Simulation summary

According to r2SCAN, Fe6NiRh in Cmmm, orthorhombic has a unit cell volume (16 atoms) of 194.2 Å³ and a volume per atom of 12.14 Å³.
According to HSE06+D3, SbSeCl in C2/m has a cell volume (12 atoms) of 338.6 Å³ and a volume per atom of 28.22 Å³.
At the r2SCAN level, B6BaKO12Y in R3, rhombohedral shows a cell volume (hexagonal axes, Z = 3) of 786.9 Å³.
According to r2SCAN+rVV10, ilmenite CoO3V in R-3, rhombohedral has a cell volume V (hexagonal axes, Z = 6) of 292.8 Å³.
According to r2SCAN-L, AlB2-type TaB2 in P6/mmm has a unit-cell volume (Z = 1) of 27.57 Å³ and a volume per atom of 9.190 Å³.
According to r2SCAN, LuFe4Si2 in Cmmm has a conventional cell volume of 198.9 Å³, a number of formula units Z of 2 and a volume per atom of 14.21 Å³.
At the PBE level, Ag6K4Se5 in Amm2, orthorhombic shows a conventional cell volume (30 atoms) of 1269 Å³ and a volume per atom of 42.31 Å³.
At the r2SCAN level, MoO6Y3 in R-3, rhombohedral (remark: doubtful: a missing or small moment may come from starting with too little spin, or none) shows a volume of the conventional unit cell (hexagonal axes) of 789.9 Å³ and a number of formula units Z of 6.
According to r2SCAN, FeO6Sb2 in P4_2/mnm, tetragonal has a unit cell volume of 206.6 Å³ and a number of atoms in the cell of 18.
At the HISS level, BaNbO8P2 in C2/m, monoclinic shows a volume of the conventional unit cell of 350.9 Å³ and a number of atoms in the cell of 24.
At the r2SCAN+rVV10 level, TiCrAs in P-62m shows a unit-cell volume (Z = 3) of 132.8 Å³.
According to r2SCAN+rVV10, titanium(IV) pyrophosphate in P4bm, tetragonal has a unit-cell volume of 564.0 Å³ and a number of formula units Z of 4.
At the SevenNet-l3i5 (machine-learned potential) level, CuHfPdPt in Pmmm, orthorhombic shows a unit cell volume (Z = 1) of 62.75 Å³ and a volume per atom of 15.69 Å³.
According to HSEsol, cubic cesium trichlorostannate in Pm-3m, cubic has a volume of the conventional unit cell (5 atoms) of 168.2 Å³.
According to WC, As4GaIn5PSb in Cm, monoclinic has a volume of the unit cell of 677.9 Å³ and a number of formula units Z of 2.
According to HSE06+D3, AtCN in R3m, rhombohedral has a unit cell volume (hexagonal axes) of 264.2 Å³ and a number of formula units Z of 3.
According to MACE-MPA-0 (machine-learned potential), Z-phase CrNTa has a unit-cell volume of 66.95 Å³ and a number of formula units Z of 2.
At the r2SCAN+rVV10 level, Hf3Rh2Cu in P4/mmm shows a unit cell volume (6 atoms) of 101.1 Å³.
At the PBEsol level, L12 Rh3Ta shows a cell volume of 56.90 Å³, a number of atoms in the cell of 4 and a volume per atom of 14.22 Å³.
At the r2SCAN+rVV10 level, Ca7Cl4Cu6NaO12 in Amm2, orthorhombic shows a unit-cell volume of 799.2 Å³ and a number of formula units Z of 2.
According to r2SCAN, Al2Fe2Si3 in C2/m, monoclinic has a cell volume V (Z = 4) of 380.8 Å³ and a volume per atom of 13.60 Å³.
According to r2SCAN, PbS4SiSr in Pnma, orthorhombic has a conventional cell volume (28 atoms) of 723.8 Å³ and a volume per atom of 25.85 Å³.
According to PBE, spinel CdAl2S4 in Fd-3m has a cell volume V (Z = 8) of 1115 Å³.
According to PBE, NaCl-type tin(II) selenide has a volume of the conventional unit cell of 226.1 Å³, a number of formula units Z of 4 and a volume per atom of 28.26 Å³.
According to WC, LiSbS2 in P3m1 has a volume of the conventional unit cell of 98.66 Å³ and a number of atoms in the cell of 4.
According to MACE-MPA-0 (a learned potential that was trained on PBE), at its own relaxed structure and not DFT's, strontianite (strontium carbonate) in Pnma, orthorhombic has a unit cell volume (20 atoms) of 269.4 Å³ and a volume per atom of 13.47 Å³.
At the PBEsol level, Fe2P2O7 in P21/c shows a volume of the unit cell of 238.3 Å³ and a number of atoms in the cell of 22.
According to PET-OMAD-S (machine-learned potential), N12Nb5Ta3 in Pm, monoclinic has a unit cell volume of 196.4 Å³, a number of formula units Z of 1 and a volume per atom of 9.818 Å³.
At the EAM (force field) level, TaWMo3 in I4mm shows a unit cell volume (10 atoms) of 161.2 Å³.
At the r2SCAN level, KPd4Se2 in Cmmm, orthorhombic shows a unit cell volume of 288.4 Å³ and a number of atoms in the cell of 14.
At the MS0 level, La2O2Sr2Te3 in C2/m, monoclinic shows a conventional cell volume of 539.3 Å³ and a number of formula units Z of 2.
According to r2SCAN+rVV10, BaCa2O7Ru2 in P4_2/mnm, tetragonal has a unit cell volume of 608.2 Å³ and a number of atoms in the cell of 48.